First-principles data

crystal  symmetry  measured  method  magnetization M [μB/atom]
cubic Rh-Zr-Ga compound Rh2ZrGa  Fm-3m, No. 225  -  DFT-r2SCAN  0.00
monoclinic LiTaTeO6  P21, No. 4  -  DFT-r2SCAN  0.00
BeF2  Imm2  -  DFT-PBE  0.00
trigonal BaBNF2  P321, No. 150  -  DFT-r2SCAN  0.00
L21 Cu2ZrAl  -  -  DFT-PBE  0.00
tetragonal lithium thallium copper chloride Li2TlCuCl4  I-42m, No. 121  -  DFT-r2SCAN  0.00
hexagonal molybdenum rhenium beryllium silicide Mo3Re3BeSi2  P-62m, No. 189  -  DFT-r2SCAN  0.00
NaBaAg  P-6m2  -  DFT-r2SCAN  0.00
Tl2Mg2Pt3Se6  R-3m  -  r²SCAN+rVV10  0.00
orthorhombic lithium lutetium nickel boride LiLuNi2B8  Amm2, No. 38  -  DFT-r2SCAN  0.00
rhombohedral Lu3Zn2P3S2  R3m, No. 160  -  r²SCAN+rVV10  0.00
cubic thallium zinc indium fluoride TlZn2InF6  Fm-3m, No. 225  -  PBE0  0.00
orthorhombic rubidium potassium mercury bromide RbKHgBr4  Cmcm, No. 63  -  DFT-r2SCAN  0.00
rhombohedral nickel manganese fluoride NiMnF6  R-3, No. 148  saturation moment per atom = 0.569 μB (LiSbF6 type, 4.2 K, magnetization vs 1/H)  DFT-r2SCAN  0.62
orthorhombic uranium oxide UO2  Immm, No. 71  -  DFT-r2SCAN  0.67
RbNaFe2O4  P21  -  DFT-PBE  0.00
Fe6Co7  R-3m  -  DFT-PBE  2.13
tetragonal thallium titanium fluoride Tl3Ti2F11  I4/mmm, No. 139  -  DFT-r2SCAN  0.00
rhombohedral Na2RhGeO6  R3, No. 146  -  DFT-r2SCAN  0.00
monoclinic strontium bismuth scandium oxide Sr2BiScO6  P21/c, No. 14  -  r²SCANh  0.00
hexagonal Th-Ru-Pt-Al compound Th3RuPt2Al3  P-62c, No. 190  -  DFT-r2SCAN  0.00
monoclinic InF3·3H2O  Pc, No. 7  -  r²SCAN+rVV10  0.00
monoclinic manganese thorium iodide MnThI6  C2, No. 5  -  r²SCAN+U+rVV10  0.00
tetragonal Lu-Y-Pt compound Lu2YPt2  P42/mnm, No. 136  -  DFT-r2SCAN  0.00
V2CH  R-3m  -  DFT-PBE  0.00
KIn2Bi3  P-421m  -  DFT-r2SCAN  0.00
CsNaTl2Be2F8  P-3m1  -  DFT-HSE06  0.00
Sc2Ir3Ge  P63/mmc  -  DFT-r2SCAN  0.00
CsPS3  Immm  -  DFT-r2SCAN  0.00
trigonal calcium magnesium cadmium boride CaMg3CdB  P-3m1, No. 164  -  DFT-r2SCAN  0.00
BaSrRhO4  I4mm  -  DFT (LDA)  0.04
hexagonal MgZn4As3Br  P63mc, No. 186  -  DFT-r2SCAN  0.00